[DFT (r2SCAN)] Ca6CoN5 (P63/mcm): highest phonon frequency = 710 cm-1, highest longitudinal phonon frequency at gamma = 703 cm-1, mean phonon frequency = 289 cm-1, Debye temperature of the mean phonon frequency = 553 K, widest phonon gap = 105 cm-1, zero point energy = 53.7 meV/atom
[r²SCAN+rVV10 with HSE06 band edges] Cu(111) on Sr-ended SrHfO3(101) (orthorhombic perovskite structure): electron barrier = 2.52 eV
[r²SCAN+SOC] orthorhombic IrAsS (Pca2₁, No. 29): undoped Seebeck coefficient (a, 900 K) = -282 μV/K, undoped Seebeck coefficient (b, 900 K) = -324 μV/K, undoped Seebeck coefficient (c, 900 K) = -268 μV/K
[hybrid DFT (HSE06)] MgPb2SnTe4 (P2/m) (remark: doubtful): mean electron mass = 0.22 m_e
[r²SCAN+rVV10] monoclinic Pb₃Se₄ (P2₁, No. 4): net moment = 0.00 μB/atom
[DFT (r2SCAN)] tetragonal Al₃AsSb₂ (I4̄m2, No. 119), under uniaxial strain of +3% in the [001] direction: lowest optical phonon at the zone centre (negative if imaginary) = 67.83 cm⁻¹, mean lattice thermal conductivity at 300 K = 41.85 W/(m K), lattice thermal conductivity across the c axis at 300 K = 45.60 W/(m K), mean lattice thermal conductivity at 300 K with a single isotope of each element = 43.38 W/(m K)
[DFT (r2SCAN)] CrMnRh2 (P4/mmm): electrons per atom (filled shells, Cr 3d) = 4.9, band centre from the Fermi level (filled shells, Cr 3d) = -2.05 eV, electrons per atom (filled shells, Mn 3d) = 5.5, band centre from the Fermi level (filled shells, Mn 3d) = -2.90 eV, electrons per atom (filled shells, Rh 4d) = 8.3, band centre from the Fermi level (filled shells, Rh 4d) = -2.77 eV
[rVV10] monoclinic As₂S₂Se (P2₁/c, No. 14), freestanding sheet, layer count 1: cleavage energy = 0.39 J/m2